Calculated properties

When zinc-blende GaAs (space group F-43m) is calculated with LAK, the unit cell volume is 191.0 Å³, the number of formula units Z is 4 and the volume per atom is 23.88 Å³.
When SnSTe (space group P-3m1) is calculated with rVV10, the unit cell volume (6 atoms) is 168.7 Å³ and the volume per atom is 28.12 Å³.
We ran GGA-PBE on ZnS (space group P3m1, no. 156) and found that its unit cell volume (16 atoms) is 323.0 Å³.
When Pb2TiSnO6 (space group Pmm2) is calculated with GGA-PBE, the unit cell volume (10 atoms) is 138.1 Å³ and the volume per atom is 13.81 Å³.